Simulation summary

According to WC, cubic Cs2LiSbI6 (Fm-3m, no. 225) has a unit cell volume (Z = 4) of 1602 Å³.

According to DFT (r2SCAN), Mg4IrAuSn2 (P-6m2) has a volume of the unit cell of 159.6 Å³, a number of atoms in the cell of 8 and a volume per atom of 19.96 Å³.

According to PET-OMAD-S (machine-learned potential), triclinic cesium tin selenide (CsSnSe3) (P-1, no. 2) has a unit-cell volume of 348.9 Å³, a number of atoms in the cell of 10 and a volume per atom of 34.89 Å³.

At the DFT-PBEsol level, rhombohedral intermetallic La3Co2 (R-3, no. 148) shows a unit-cell volume (hexagonal axes) of 1035 Å³ and a number of atoms in the cell of 45.

At the DFT-PBEsol level, Mn3Ni5 (Im-3m) shows a volume of the conventional unit cell (16 atoms) of 182.0 Å³.

At the PET-OMat-S (machine-learned potential) level, orthorhombic strontium nickel silicide (SrNi2Si) (Pmmn, no. 59) shows a unit cell volume of 148.6 Å³, a number of formula units Z of 2 and a volume per atom of 18.57 Å³.

According to PET-OMat-S (machine-learned potential), orthorhombic intermetallic MgScZn4 (Pmmm, no. 47) has a conventional cell volume of 104.4 Å³ and a number of atoms in the cell of 6.

According to rev-vdW-DF2, HfZr2N3 (I4/mmm) has a cell volume V (12 atoms) of 143.1 Å³ and a volume per atom of 11.93 Å³.